DFT results

We ran r2SCAN+U on Zn₁₁Fe₂O₁₄ in R3m and found that its energy lowering from the most stable collinear to a spiral spin structure is 8.7 meV per magnetic atom and its spin-spiral rotation angle per unit length is 372 ° per nm.
We ran r2SCAN+U on KCu₂FeV₂O₉ in Cmcm and found that its energy lowering from the most stable collinear to a spiral spin structure is 0.0 meV per magnetic atom, its spin-spiral rotation angle per unit length is 0 ° per nm and its canting angle from collinear alignment of the spin spiral's closest spins that rotate relative to each other is 0.00 degrees.